First-principles data

Task: estimate the PBE0 result for a neutral missing Ga atom (V_Ga) (site 3 of 3) in In₃Ga₃As₂Sb₄ in P3m1 (36-atom cell).
Answer: maximum atom-resolved spin moment 0.129 μ_B

Task: estimate the r2SCAN meta-GGA result for the (0 1 0) surface of Sr₃Zn₄Ge₄ in Immm (terminated by Sr₃Zn₄Ge₄ over Sr₃Zn₄Ge₄).
Answer: E_vac − EF 3.67 eV

Q: What does HSE06 hybrid DFT give for the (1 0 0) surface of half-Heusler TiCoSb (terminated by a half-occupied layer of Co over TiSb, from the bulk band edges)?
A: The surface electron affinity is 2.97 eV.

Task: estimate the r2SCAN meta-GGA result for LiTmSiO₄ in Pnma.
Answer: one-dimensional rms displacement of Li atoms at 298 K 0.158 angstrom, one-dimensional rms displacement of Tm atoms at 298 K 0.068 angstrom, one-dimensional rms displacement of Si atoms at 298 K 0.068 angstrom and one-dimensional rms displacement of O atoms at 298 K 0.087 angstrom